Computed values

* Pt3S3Se2Te in P3m1, trigonal: rev-vdW-DF2 volume of the unit cell 178.6 Å³, number of formula units Z 1
* RuPd3Al4 in Im-3m, cubic: r2SCAN volume of the unit cell (Z = 2) 222.2 Å³
* Pb2STe in P4/mmm, tetragonal: LDA volume of the unit cell 116.9 Å³, number of formula units Z 1
* NaCuF4 in C2/m, monoclinic: r2SCAN cell volume V 150.4 Å³, number of formula units Z 2
* BaInGe in P63/mmc, hexagonal: r2SCAN unit cell volume 378.6 Å³, number of formula units Z 4, volume per atom 31.55 Å³
* RbYTlInI6 in R3, rhombohedral: PBEsol unit cell volume (hexagonal axes) 1372 Å³, number of formula units Z 3
* WMo in Cmmm, orthorhombic: LDA cell volume 60.91 Å³, number of formula units Z 2, volume per atom 15.23 Å³
* LaY2NO2 in P-3m1, trigonal: r2SCAN+SOC unit cell volume (6 atoms) 90.98 Å³
* SiTe2Se2 in P1: r2SCAN+rVV10 volume of the conventional unit cell (60 atoms) 1823 Å³
* HfZr2S6 in P-31m, trigonal: SCAN+rVV10 unit cell volume (Z = 1) 204.7 Å³
* Sb2SeTe2 in R3m: LDA unit-cell volume (hexagonal axes) 438.4 Å³, number of formula units Z 3
* Bi5O4F7 in Aea2: r2SCAN cell volume 1893 Å³, number of atoms in the cell 128
* Y2N in R-3m, rhombohedral: r2SCAN unit cell volume (hexagonal axes, Z = 3) 190.4 Å³, volume per atom 21.16 Å³
* Ti6AuPd in Pm-3: r2SCAN+SOC unit cell volume (Z = 1) 129.5 Å³
* NbWMo in C2/m, monoclinic: PBEsol cell volume (Z = 4) 193.2 Å³, volume per atom 16.10 Å³
* MgCd6S7 in R3m, rhombohedral: r2SCAN conventional cell volume (hexagonal axes, 42 atoms) 1052 Å³
* GaB5N3P3 in Cm, monoclinic: PET-OMAD-S (machine-learned potential) conventional cell volume (24 atoms) 226.9 Å³, volume per atom 9.453 Å³
* Fe5Co4Pd in P4/m, tetragonal: PBEsol cell volume V 114.8 Å³, number of formula units Z 1
* WMoPt4 in P4/mmm, tetragonal: r2SCAN unit-cell volume 91.62 Å³, number of formula units Z 1
* Ag3SO3F3 in R3: r2SCAN volume of the unit cell (hexagonal axes, Z = 3) 494.1 Å³, volume per atom 16.47 Å³
* Ni5GeSi in P4/mmm, tetragonal: SevenNet-l3i5 (machine-learned potential) unit cell volume 82.47 Å³, number of atoms in the cell 7
* Sr2SnS4 in P21/m, monoclinic: HSE06 unit cell volume (14 atoms) 383.9 Å³
* ScGaN2 in P-3m1: r2SCAN cell volume V 125.5 Å³, number of formula units Z 3, volume per atom 10.45 Å³
* β-LiAsSe2: r2SCAN+D4 cell volume (Z = 4) 353.6 Å³, volume per atom 22.10 Å³